Simulation summary

Compound	Space group	Functional	Result
K3 Mo1 O5	P4/nmm, no. 129	r2SCAN+U	unit cell volume 365.2 Å³; number of formula units Z 2
Bi5 Na1 Ti3	P6/mmm, no. 191	r2SCAN+rVV10	volume of the conventional unit cell (9 atoms) 255.6 Å³
Al1 C2 Li1 N4	C2/m, no. 12	rev-vdW-DF2	volume of the unit cell 157.1 Å³; number of formula units Z 2; volume per atom 9.820 Å³
As1 Br1 Zn2	R3m, no. 160	r2SCAN+rVV10	unit-cell volume (hexagonal axes) 297.4 Å³; number of formula units Z 3
C2 In2 Ti1 V3	P3m1, no. 156	DFT (r2SCAN)	volume of the unit cell (8 atoms) 109.5 Å³
Ga1 N2 Y1	R-3m, no. 166	DFT (PBEsol)	unit cell volume (hexagonal axes, Z = 3) 141.7 Å³
Pt8 Te1	I4/mmm, no. 139	r2SCAN+rVV10	unit cell volume (18 atoms) 284.9 Å³
Mo3 Si2	P4/mbm, no. 127	DFT (r2SCAN)	cell volume V (10 atoms) 142.3 Å³
CaScIr	P4/nmm	DFT (r2SCAN)	unit-cell volume 139.7 Å³; number of formula units Z 2
silver selenate (Ag2SeO4)	Fddd, no. 70	DFT (r2SCAN)	conventional cell volume 825.3 Å³; number of atoms in the cell 56; volume per atom 14.74 Å³
Cr1 Mo2 O12 W1	Imm2, no. 44	DFT (LDA)	unit cell volume (Z = 2) 422.0 Å³
ordered Mg0.6Hg0.2Zn0.2S	R3m, no. 160	hybrid DFT (HSE06)	volume of the unit cell (hexagonal axes, 30 atoms) 681.8 Å³
CoNiB	Ima2	MACE-MPA-0 (machine-learned potential)	cell volume V (12 atoms) 104.7 Å³
La4P3Te	Pm-3m	DFT (PBEsol)	unit-cell volume (Z = 1) 225.7 Å³
Cs2 Cu1 Li1 Te2	Pccm, no. 49	HSE06+D3	conventional cell volume (12 atoms) 365.9 Å³
C3H3IN2O3	P2_1/m, no. 11	r2SCAN+rVV10	unit-cell volume (24 atoms) 301.2 Å³; volume per atom 12.55 Å³
Al1 As1 B2 N2	Imm2, no. 44	DFT (PBEsol)	conventional cell volume 118.6 Å³; number of formula units Z 2
Hf2 Mo3 N6 W1	P3m1, no. 156	MACE-MPA-0 (machine-learned potential)	conventional cell volume 128.7 Å³; number of formula units Z 1; volume per atom 10.72 Å³
In1 N3 Sc1 Y1	I4mm, no. 107	DFT (PBEsol)	cell volume (12 atoms) 153.3 Å³
L12-ordered CuAu3	-	DFT (PBE)	unit cell volume 66.70 Å³; number of formula units Z 1; volume per atom 16.68 Å³
Br6 In1 Na1 Np1	P-31c, no. 163	r2SCAN+U	unit-cell volume (Z = 2) 661.1 Å³
Ca4PoTe3	Pm-3m	DFT (r2SCAN)	unit cell volume 265.6 Å³; number of formula units Z 1
Ag4OBrI	I4mm	DFT (PBEsol)	cell volume V (Z = 2) 285.5 Å³
Lu2O2Se	P63/mmc	DFT (r2SCAN)	volume of the unit cell (Z = 2) 162.1 Å³